Computed values

At the r²SCAN level, Y$_2$VRu$_5$Si$_2$ in P4/mbm shows a CIELAB lightness L* of 79, a redness (a*) of -2, a colour coordinate b* of 1 and a C* value in CIELAB color space of 2.
At the r2SCAN+rVV10 level, YGaBr in P-3m1 shows a CIELAB lightness L* of 73, a redness (a*) of 1, a colour coordinate b* of 13 and a C* value in CIELAB color space of 13.
At the r²SCAN level, LaMgIrZn$_2$ in Imm2 shows a CIELAB lightness L* of 79, a redness (a*) of 5, a colour coordinate b* of -3 and a C* value in CIELAB color space of 6.
According to r²SCAN, AlGe in Cm has a CIELAB lightness L* of 79, a redness (a*) of 0.00, a colour coordinate b* of -1 and a C* value in CIELAB color space of 1.
According to r²SCAN, ZrAgZnSn in Pmmm has a CIELAB lightness L* of 77, a redness (a*) of -3, a colour coordinate b* of 2 and a C* value in CIELAB color space of 4.
At the r²SCAN level, CaGe in Cmcm shows a CIELAB lightness L* of 72, a redness (a*) of -2, a colour coordinate b* of -5 and a C* value in CIELAB color space of 5.
According to r²SCAN, CaMgAu2Al2 in P-3m1 has a CIELAB lightness L* of 80, a redness (a*) of 7, a colour coordinate b* of 8 and a C* value in CIELAB color space of 11.
According to r²SCAN, MgCu$_5$Zn$_2$ in Immm has a CIELAB lightness L* of 89, a redness (a*) of -1, a colour coordinate b* of 11 and a C* value in CIELAB color space of 11.
According to r2SCAN+rVV10, La2Tc2Br in P63/mmc has a CIELAB lightness L* of 72, a redness (a*) of 3, a colour coordinate b* of 1 and a C* value in CIELAB color space of 4.
At the r²SCAN level, Ba$_2$SrCaPt in P4/mmm shows a CIELAB lightness L* of 80, a redness (a*) of -2, a colour coordinate b* of 35 and a C* value in CIELAB color space of 35.
According to r²SCAN, Rh$_2$CuGe in P4/mmm has a CIELAB lightness L* of 77, a redness (a*) of 1, a colour coordinate b* of 0.00 and a C* value in CIELAB color space of 1.
At the r²SCAN level, L21 Pd$_2$TiIn shows a CIELAB lightness L* of 76, a redness (a*) of -9, a colour coordinate b* of 12 and a C* value in CIELAB color space of 15.
At the r²SCAN level, PdCuIn$_4$ in I422 shows a CIELAB lightness L* of 86, a redness (a*) of 0.00, a colour coordinate b* of -1 and a C* value in CIELAB color space of 1.
At the r²SCAN level, Ti5NbC6 in C2/m shows a CIELAB lightness L* of 73, a redness (a*) of 2, a colour coordinate b* of -2 and a C* value in CIELAB color space of 3.
At the r²SCAN level, Ba3Zn4Al4 in I-43m shows a CIELAB lightness L* of 79, a redness (a*) of -2, a colour coordinate b* of -1 and a C* value in CIELAB color space of 2.
At the r2SCAN+U level, Ba$_4$TiNb$_3$O$_{12}$ in Im-3m shows a CIELAB lightness L* of 19, a redness (a*) of 19, a colour coordinate b* of -27 and a C* value in CIELAB color space of 33.
According to r²SCAN, LaPtZn2 in Cmcm has a CIELAB lightness L* of 79, a redness (a*) of -1, a colour coordinate b* of 1 and a C* value in CIELAB color space of 1.
At the r2SCAN+rVV10 level, K$_2$Ag$_2$Te$_3$ in Cmcm shows a CIELAB lightness L* of 57, a redness (a*) of -1, a colour coordinate b* of -1 and a C* value in CIELAB color space of 1.
At the r²SCAN level, HfSiS in P4/nmm shows a CIELAB lightness L* of 71, a redness (a*) of -1, a colour coordinate b* of 2 and a C* value in CIELAB color space of 2.
At the r²SCAN level, Mg3Ir3Si8 in F-43m shows a CIELAB lightness L* of 72, a colour coordinate b* of 6 and a C* value in CIELAB color space of 10.
At the r²SCAN level, Ca$_2$Ni$_6$SiP in R-3m shows a CIELAB lightness L* of 81, a redness (a*) of -1, a colour coordinate b* of 5 and a C* value in CIELAB color space of 5.
At the r²SCAN level, SrAu2Al2 in P4/nmm shows a CIELAB lightness L* of 86, a redness (a*) of -1, a colour coordinate b* of 1 and a C* value in CIELAB color space of 2.
According to r²SCAN, Sc$_5$Pt$_3$ in P6$_3$/mcm has a CIELAB lightness L* of 78, a redness (a*) of 4, a colour coordinate b* of 12 and a C* value in CIELAB color space of 12.
At the r²SCAN level, CuInGa in P42/mmc shows a CIELAB lightness L* of 90, a redness (a*) of 0.00, a colour coordinate b* of -2 and a C* value in CIELAB color space of 2.